Formula  Symmetry  Functional  Result
Mn8Si  Fmm2  r2SCAN  volume of the conventional unit cell 485.6 Å³; number of formula units Z 4; volume per atom 13.49 Å³
ZrTi2TaN  P4/mmm  SevenNet-l3i5 (machine-learned potential)  volume of the conventional unit cell (Z = 1) 80.01 Å³
Zr2As3Se  P4mm  r2SCAN  volume of the conventional unit cell (6 atoms) 117.1 Å³; volume per atom 19.51 Å³
LuCoB4  Pbam  r2SCAN  volume of the conventional unit cell (Z = 4) 216.2 Å³
CsHf6O11N  C2/c  r2SCAN  volume of the conventional unit cell (76 atoms) 1398 Å³; volume per atom 18.40 Å³
BaAu2Si2  I4/mmm  r2SCAN  volume of the conventional unit cell (Z = 2) 221.1 Å³
Na2Li2SnO4  C2/m  SevenNet-0 (machine-learned potential)  volume of the conventional unit cell 223.5 Å³; number of atoms in the cell 18
K2PdF4  C2/m  r2SCAN+rVV10  volume of the conventional unit cell (14 atoms) 232.5 Å³; volume per atom 16.61 Å³
Bi2Te3  R-3m  GFN1-xTB (tight binding)  volume of the conventional unit cell (hexagonal axes, 15 atoms) 454.5 Å³; volume per atom 30.30 Å³
bct In  -  revPBE  volume of the conventional unit cell (2 atoms) 56.84 Å³; volume per atom 28.42 Å³
hexagonal LiZnSb  P63mc  r2SCAN  volume of the conventional unit cell 121.2 Å³; number of atoms in the cell 6
BaPtTeO6  P312  r2SCAN  volume of the conventional unit cell (9 atoms) 139.5 Å³
CsYZnSe3  Cmcm  HSE06+D3  volume of the conventional unit cell (24 atoms) 682.8 Å³; volume per atom 28.45 Å³
Rh2Ir  Immm  r2SCAN  volume of the conventional unit cell 83.16 Å³; number of atoms in the cell 6
Tl2TeS3  Pnma  r2SCAN+rVV10  volume of the conventional unit cell 652.6 Å³; number of formula units Z 4
Na5Cl4Br  C2/m  MACE-MPA-0 (machine-learned potential)  volume of the conventional unit cell (20 atoms) 484.2 Å³; volume per atom 24.21 Å³